When Au2AgIn [I-4m2] is calculated with DFT (r2SCAN), the volume per atom is 18 Å^3/atom.

When CaNi2(VO)2(PO4)4 [Pmc21] is calculated with r2SCAN+U, the electron m* (∥ a) is 15 mₑ.